First-principles data

| Crystal | Symmetry | Functional | Result |
|---|---|---|---|
| Sr2SbBr | R-3m | r²SCAN | unit cell volume (hexagonal axes) 445.0 Å³; number of formula units Z 3 |
| Zr8MoWGe6 | I-42m | BEEF-vdW | cell volume 597.3 Å³; number of formula units Z 2 |
| Ti2SnO4 | Pmma | r2SCAN+U+rVV10 | unit-cell volume (70 atoms) 912.1 Å³ |
| Ti2RuNiBi2 | I-42d | PBEsol | cell volume (24 atoms) 455.2 Å³ |
| Cd2HgSTe2 | I-4m2 | PBEsol | unit cell volume (Z = 2) 370.3 Å³ |
| beta-beryllium oxide | - | r²SCAN | unit-cell volume (8 atoms) 57.12 Å³; volume per atom 7.140 Å³ |
| 3R-niobium disulfide | - | optB86b-vdW | unit-cell volume (hexagonal axes) 172.8 Å³; number of atoms in the cell 9; volume per atom 19.20 Å³ |
| CoMn2F6 | C2/c | r2SCAN+U | unit-cell volume 427.0 Å³; number of formula units Z 4 |
| InGeTe2 | R-3m | PBEsol | volume of the unit cell (hexagonal axes, Z = 3) 328.7 Å³; volume per atom 27.39 Å³ |
| ScZn3GaO6 | R3m | LDA | cell volume V (hexagonal axes, Z = 3) 367.8 Å³; volume per atom 11.15 Å³ |
| Rb2LiTlI4 | P2/m | PBEsol | unit-cell volume 326.4 Å³; number of atoms in the cell 8 |
| Hg3MoO6 | R-3 | r2SCAN+U | unit cell volume (hexagonal axes) 466.2 Å³; number of formula units Z 3; volume per atom 15.54 Å³ |